Calculated properties

When SmMoO<sub>4</sub>Cl (space group C2/m) is calculated with r2SCAN (remark: 4f levels left out), the pressure derivative of the band gap is 6.0 meV/GPa, the calculated volumetric deformation potential of the energy gap is -0.45 eV, the calculated derivative of the smallest direct gap with respect to ln V is -1.16 eV and the hydrostatic bulk modulus is 75.3 GPa.